Simulation summary

Calculations on YRh2Sn in I4/mmm with PBEsol yield a min. optical phonon freq. at Γ (imag. as negative) of 125.1 cm⁻¹. With PBEsol, we obtain for ScInAl2N4 in P2/m a min. optical phonon freq. at Γ (imag. as negative) of 152.6 cm⁻¹, a mean high-frequency relative permittivity of 7.615 and a long-wavelength index of refraction (isotropic average) of 2.760. Calculations on PdPtB2 in I-4m2 (at 4.5 GPa) with PET-MAD-S 1.6 (machine-learned potential) yield a min. optical phonon freq. at Γ (imag. as negative) of 125.1 cm⁻¹. With r2SCAN, we obtain for Y2AuO2 in I4/mmm a min. optical phonon freq. at Γ (imag. as negative) of 51.31 cm⁻¹. Calculations on Au2CrO2 in P-3m1 (+0.5% equibiaxial strain in (0001)) with r2SCAN yield a min. optical phonon freq. at Γ (imag. as negative) of 17.31 cm⁻¹. Calculations on HgGaCl4 in P-1 with LDA yield a min. optical phonon freq. at Γ (imag. as negative) of 24.59 cm⁻¹. With PBEsol, we obtain for Mn2GeTe4 in I-42m a min. optical phonon freq. at Γ (imag. as negative) of 33.78 cm⁻¹. With HSE06+D3, we obtain for 2H-tungsten(IV) selenide in P63/mmc (sheared by +3.6% between the [11-20] and [1-100] axes) a min. optical phonon freq. at Γ (imag. as negative) of 20.27 cm⁻¹. With PBEsol, we obtain for Fr4AgBr3 in Cmmm a min. optical phonon freq. at Γ (imag. as negative) of 17.48 cm⁻¹, a mean high-frequency relative permittivity of 3.297 and a long-wavelength index of refraction (isotropic average) of 1.816. Calculations on SiC (carborundum) in P3m1 (+3% biaxial strain in (11-20), no Poisson relaxation) with Tersoff (force field) yield a min. optical phonon freq. at Γ (imag. as negative) of 189.2 cm⁻¹. Calculations on MgCd2SbClI2 in Pm with PBEsol yield a min. optical phonon freq. at Γ (imag. as negative) of 23.26 cm⁻¹. Calculations on Ge5SnS5Te in P3m1 with r2SCAN (remark: doubtful: it relaxed to a cell whose proportions differ from the given one's by over 8%) yield a min. optical phonon freq. at Γ (imag. as negative) of 14.42 cm⁻¹.